{"formula": "rhombohedral AlO3V", "sg": "R3c", "case": "transition: Curie", "xc": "HSE06 fit to orders, Monte Carlo", "T_C (HSE06, energy mapping) [K]": 44}